Task: estimate the DFT (r2SCAN) result for Ba1 O7 Sr2 Ti2 [I4/mmm, No. 139].
Answer: unit cell volume 319.4 Å³, number of formula units Z 2 and volume per atom 13.31 Å³